formula & symmetry & system & functional & remark & result \\
\hline
zinc-blende Si$_{0.5}$Ge$_{0.5}$ & - & +3.6% axial strain along [001] at fixed cross-section & PET-OMAD-S (machine-learned potential) & - & lowest optical phonon at the zone centre (negative if imaginary) 386.9 cm⁻¹ \\
kesterite-type Cu$_2$ZnSnSe$_4$ & - & Sn-site Sb, at the defect's most favorable μ limit & r2SCAN with HSE06 band edges & - & formation energy with Fermi level at valence band top (charge +1) 0.33 eV; formation energy with Fermi level at valence band top (charge 0) 0.83 eV; formation energy with Fermi level at valence band top (charge -1) 1.72 eV \\
Ba3Y2Cu2PtO10 & C2/m & (11-1) surface, ending in O over BaCu & r2SCAN & - & moment within spheres of topmost atoms (Cu) 0.52 μB \\
Sc$_2$Ti$_2$O$_5$Se$_2$ & I4/mmm & - & r2SCAN & - & density 4.14 g/cm³; cohesive energy 6.28 eV/atom \\
Gd$_2$AlSiI$_2$ & P3m1 & 155Gd Mössbauer spectrum & r2SCAN+rVV10 & - & mean isomer shift against a source in SmPd3 0.62 mm/s \\
Ca$_3$Al$_2$O$_6$ & I4/mmm & Ca vacancy, crystallographic site 4e at (0, 0, 0.18), synthesis conditions most favoring the defect & r2SCAN with HSE06 band edges & further charges may be stable & formation energy with Fermi level in mid gap 0.06 eV \\
hexagonal antiperovskite Ba$_3$SbN & - & - & HSE06 & - & calculated band gap 1.4 eV \\
Ti$_{12}$Zn$_3$Ga & P4/mmm & - & r2SCAN & - & states at the Fermi level 0.87 per eV per atom \\
LaYPdCu & Amm2 & - & r2SCAN & - & states at the Fermi level 0.82 per eV per atom \\
Zn$_2$GeO$_4$ & R-3 & - & Boltzmann equation in r2SCAN & - & share of the lattice thermal conductivity that is tunnelling between modes at 300 K by the Boltzmann equation in r2SCAN 11.62 %; ratio of the lattice thermal conductivity in r2SCAN at 300 K in the best direction to that in the worst 1.88; lattice thermal conductivity in r2SCAN at 300 K in the worst direction 3.75 W/(m K); mean width of the phonons, as a share of their frequency, in r2SCAN at 300 K 1.8 %; mean lattice thermal conductivity at 300 K by the Boltzmann equation in r2SCAN 4.85 W/(m K) \\
Bi$_2$SeS$_2$ & R-3m & holes & HSE06 with spin–orbit coupling & - & highest power factor over relaxation time (300 K) 28 ×10¹⁰ W/(m K² s); highest power factor over relaxation time (600 K) 61 ×10¹⁰ W/(m K² s); highest power factor over relaxation time (900 K) 94 ×10¹⁰ W/(m K² s) \\
Cu$_2$V$_2$O$_7$ & Fdd2 & Cu 2p core level, reference: copper, in space group 225 & r2SCAN & Divalent Cu's line probably comes out about 2 eV too low, so even the shift's sign may be wrong & initial state part of the shift -0.78 eV \\
WZrSTe$_3$ & P3m1 & - & vdW-DF3-opt2 & - & volume 25 Å³ per atom \\
γ-LiBO$_2$ & - & B-site Ge, at the defect's most favorable μ limit & r2SCAN with HSE06 band edges & further charges may be stable & formation energy with Fermi level in mid gap 2.55 eV \\
Ba$_3$CdO$_4$ & Cmmm & same cell size and shape as Ba$_3$SrO$_4$ & revM11 & - & calculated band gap 7.8 eV \\
orthorhombic YCoO$_3$ & - & antisite Co on the Y sublattice & r2SCAN with HSE06 band edges & further charges may be stable & unpaired electrons (charge +2) 2; unpaired electrons (charge +1) 5; unpaired electrons (charge 0) 4; unpaired electrons (charge -1) 3 \\